DFT results

We ran r2SCAN+rVV10 and r2SCAN on TlTmTe2 (R-3m) and found that its main Raman peak position is 122 cm⁻¹, its strongest Raman peak area as % of total spectral area is 73, its Raman scattering efficiency S of the strongest mode is 1400 ×10⁻⁹ per cm per sr, its Raman scattering efficiency dS/dΩ summed over all modes is 1900 ×10⁻⁹ per cm per sr and its average electronic permittivity εel is 8.95.